First-principles data

| crystal | symmetry | case | theory | remark | result |
|---|---|---|---|---|---|
| MnCo₃Ga₂ intermetallic | P-3m1, no. 164 | (0001) slab, Co termination above Ga | r2SCAN | - | electron work function 4.0 eV |
| Ag2In2Se3S | C2 | Sr on Ag's site | HSE06 | - | (1+/0) donor level above the valence band 1.15 eV; (1+/0) donor level below the conduction band 0.01 eV |
| Cr3Ir5 | Amm2 | - | r2SCAN + spin-orbit coupling | - | total spin magnetisation (μ₀M_spin) 0.12 T |
| spiroffite (Mn₂Te₃O₈) | - | (111) slab | r2SCAN | - | ΔE_ads(H₂O) at a metal/metalloid cation site -0.84 eV; ΔE_ads(CO) at a metal/metalloid cation site -0.40 eV; relative energy of adsorption ΔEad(CO) − ΔEad(H₂O) at a surface metal or metalloid ion 0.44 eV |
| Zr₂CoNi intermetallic | P2₁/m, no. 11 | +1% biaxial strain in the (001) plane, other dimensions held | MACE-MPA-0 (machine-learned potential) | - | frequency of the lowest Γ-point optical mode (negative values denote imaginary frequencies) 68.90 cm⁻¹ |
| barium lanthanum iron oxide (Ba₂LaFe₃O₉) | P-3m1, no. 164 | - | r2SCAN+U | - | Ba-site Vzz 3.02 ×10²¹ V/m²; (Vxx − Vyy)/Vzz at the Ba site 0.00; magnitude of e²qQ/h at the Ba site 17.2 MHz; Ba NQR frequency ν_NQR (highest line) 8.62 MHz; La-site Vzz -7.08 ×10²¹ V/m²; (Vxx − Vyy)/Vzz at the La site 0.00 |
| gallium aluminum antimonide (GaAlSb₂) | R3m, no. 160 | neutral point defect V_Ga | r2SCAN | - | vacancy-induced change in total magnetic moment 0.00 μB |
| strontium cadmium copper oxide (SrCdCu₄O₆) | Pmm2, no. 25 | +3.6% biaxial strain in the (001) plane | MACE-MPA-0 (machine-learned potential) | without LO-TO splitting | highest Γ-point phonon frequency 531 cm⁻¹ |
| Ba₂IrAu₃Sn₄ intermetallic | P-4m2, no. 115 | - | r2SCAN | - | interband imaginary permittivity ε″ at 0.5 eV 41; interband imaginary permittivity ε″ at 0.75 eV 31; interband imaginary permittivity ε″ at 1 eV 33; interband imaginary permittivity ε″ at 1.25 eV 31; interband imaginary permittivity ε″ at 1.5 eV 21; interband imaginary permittivity ε″ at 2 eV 11 |
| cesium cerium neptunium sulfide (Cs₂Ce₂NpS₆) | C2/m, no. 12 | - | r2SCAN+rVV10 | - | energy above the hull (EAH) 10 meV atom⁻¹; cohesive energy 5.11 eV atom⁻¹; crystallographic density Dx 4.44 g/cm³; formation energy with SOC -2.048 eV atom⁻¹ |
| AlSr₂BaO₄F | I4/mcm, no. 140 | point defect V_Sr | r2SCAN with HSE06 band edges | further charges may be stable | (1-/2-) double acceptor level above the valence band 1.62 eV; (1-/2-) double acceptor level below the conduction band 4.49 eV |
| Pd₂AuIn intermetallic | Pmma, no. 51 | - | r2SCAN | - | Pd 4d projected DOS at the Fermi level (states/eV per Pd atom) 0.17; Au 5d projected DOS at the Fermi level (states/eV per Au atom) 0.090; In 5s projected DOS at the Fermi level (states/eV per In atom) 0.064; In 5p projected DOS at the Fermi level (states/eV per In atom) 0.28 |
| Li2FeI4 | P-42m | - | HSE06 | - | highest Fe on-site moment magnitude within atom-centered spheres 3.61 μB |
| γ-GaSe | R3m | - | r2SCAN+D3(BJ) | - | frequency of the lowest Γ-point optical mode (negative values denote imaginary frequencies) 59.50 cm⁻¹ |
| rubidium gold selenide (RbAuSe₂) | P4/mbm, no. 127 | - | mTASK | - | electron band mass 0.76 m_0 |
| Zr₂NiPt intermetallic | Amm2, no. 38 | - | r2SCAN | - | bulk modulus B0 163 GPa |